[PET-OMat-S (machine-learned potential)] ZrTe (zirconium monotelluride) [F-43m]: energy relative to the I41md phase = 816.1 meV/atom